DFT results

Formula; Symmetry; Case; lab value; Functional; Remark; Result
GaNbO4; C2/m, no. 12; under biaxial strain of +1.5% in the (001) plane; -; MACE-MPA-0 (machine-learned potential); -; "energy relative to the unstrained cell 5.106 meV/atom; mean in-plane stress, positive in tension 4.057 GPa"
DyAuSn; P63mc, no. 186; -; -; r²SCAN; -; "shear modulus 47.6 GPa; Young's modulus 121 GPa; Poisson ratio 0.27; density 11.3 g/cm³; hydrostatic bulk modulus 85.2 GPa; universal anisotropy index 0.24"
Sc6Sn2P; P-62m, no. 189; -; -; r²SCAN; -; "sizes of spin moments (with spin-orbit coupling, Sc) 0.36 μB; net spin moment (with spin-orbit coupling) 4.03 μB per formula unit"
Y2Ag3BiSe6; C2/m, no. 12; -; -; r2SCAN shifted to the HSE06 gap; -; "calculated onset above band gap 0.63 eV; onset of direct absorption at 10 per μm 2.46 eV; direct absorption at 589 nm 0.48 per μm; efficiency of an ideal solar cell 0.5 μm thick by direct absorption 13.8 %"
Al0.9375Ga0.0625N/Al0.8125Ga0.1875N on AlN(10−10); -; -; -; HSE06+SOC; this method failed a lab check: barrier for holes; hole barrier from the first layer into the second -0.104 eV
VWCoIr; Pmmm, no. 47; -; -; r²SCAN; -; mean spins with what they induce (Co) 0.59 μB
K2Ca4USi4O16; P-1, no. 2; -; -; r²SCAN; -; "elastic constant (C44) 43.2 GPa; elastic constant (C55) 20.9 GPa; elastic constant (C66) 46.9 GPa; elastic constant (C14) -6.5 GPa; elastic constant (C15) -0.2 GPa; elastic constant (C16) -6.1 GPa"
CaMgTe2; P4/mmm, no. 123; -; -; r²SCAN; -; volume 29.7 Å³ per atom
NbTe2; P63/mmc, no. 194; -; -; r2SCAN+D4; -; "exfoliation energy 17.6 meV/Å²; exfoliation energy without the dispersion term 5.37 meV/Å²"
Pd6Pt2Ge; P-1, no. 2; -; -; r²SCAN; -; "permittivity at 633 nm (ε1) -13; permittivity at 633 nm (ε2) 21"
Y2NiCu3; Pmm2; -; -; r²SCAN; -; bulk modulus 92 GPa
AgSbSe2; C2/c, no. 15; -; "AgSbSe2 (Fm-3m): formation enthalpy -91 kJ/mol (298 K, EMF); AgSbSe2 (cubic, Fm-3m): density 6.64 g/cm³"; r2SCAN+rVV10; -; "energy above hull 0.0 meV/atom; cohesive energy 3.07 eV/atom; density 6.36 g/cm³; formation energy with spin-orbit coupling -0.225 eV/atom"